First-principles data

At the mBEEF level, CrB-type WB shows a unit cell volume of 81.00 Å³ and a number of atoms in the cell of 8.
At the r2SCAN level, cubic AlBa [Pm-3m] shows a unit cell volume of 72.14 Å³ and a number of atoms in the cell of 2.
At the CHGNet 0.3.0+D3(BJ) (machine-learned potential) level, rhombohedral In2MgSe4 [R-3m] shows a unit cell volume (hexagonal axes, Z = 3) of 558.7 Å³.
According to MS-B86bl, Cu2Ga2SeS3 [C2] has a unit cell volume of 315.0 Å³ and a number of formula units Z of 2.
At the r2SCAN level, 12442-type Fe4Ca2KAs4F2 shows a unit cell volume of 477.9 Å³ and a number of atoms in the cell of 26.
At the r2SCAN+rVV10 level, PtTcP8F24 [P-43m] shows a unit cell volume of 520.9 Å³ and a number of atoms in the cell of 34.
At the PET-MAD-S 1.6 (machine-learned potential) level, fluorite-type CoSi2 [Fm-3m] shows a unit cell volume of 149.7 Å³ and a number of atoms in the cell of 12.
At the LDA level, Pb2CdCl6 [I4/mmm] shows a unit cell volume of 438.6 Å³ and a number of formula units Z of 2.
According to r2SCAN, cubic CaCs2GeCl6 [Fm-3m] has a unit cell volume of 1232 Å³, a number of atoms in the cell of 40 and a volume per atom of 30.79 Å³.
At the HSE06 level, tetragonal GaIrZr4 [I422] shows a unit cell volume (Z = 2) of 239.3 Å³.
According to rev-vdW-DF2, tetragonal Ca3BN3 [P4/mmm] has a unit cell volume (7 atoms) of 102.8 Å³.
According to r2SCAN+rVV10, orthorhombic InKBr4 [Pnna] has a unit cell volume (24 atoms) of 828.2 Å³.
At the PBE level, orthorhombic VTi2ZrO8 [Cmm2] shows a unit cell volume (24 atoms) of 267.4 Å³.
At the r2SCAN level, trigonal Zr6In4C3H2 [P3m1] shows a unit cell volume (15 atoms) of 255.5 Å³.
At the SOGGA level, Heusler AlCu2Sc shows a unit cell volume (Z = 4) of 229.3 Å³.
According to r2SCAN, hexagonal WV2B6 [P6/mmm] has a unit cell volume (9 atoms) of 73.18 Å³.
According to HSE06+D3, monoclinic ordered Li2CdSiTe0.5Se3.5 [Pm] has a unit cell volume of 372.8 Å³ and a number of atoms in the cell of 16.
According to vdW-DF2, Cr2O3 [R-3c] has a unit cell volume (hexagonal axes) of 308.7 Å³, a number of atoms in the cell of 30 and a volume per atom of 10.29 Å³.
According to LDA, tetragonal MnSi2 [I4/mmm] has a unit cell volume (Z = 2) of 67.42 Å³.
At the r2SCAN level, monoclinic Nb11HfN20 [Pm] shows a unit cell volume of 415.0 Å³, a number of atoms in the cell of 32 and a volume per atom of 12.97 Å³.
At the PBE level, orthorhombic TiGe2O6 [C222] shows a unit cell volume of 325.9 Å³ and a number of atoms in the cell of 18.
According to PBEsol, monoclinic SbO5P [C2/c] has a unit cell volume (28 atoms) of 351.4 Å³.
At the MS2 level, orthorhombic MgB4 [Pnma] shows a unit cell volume of 176.2 Å³, a number of atoms in the cell of 20 and a volume per atom of 8.810 Å³.
According to r2SCAN, monoclinic Ba2SrNbO6H [Cm] has a unit cell volume of 335.5 Å³ and a number of atoms in the cell of 22.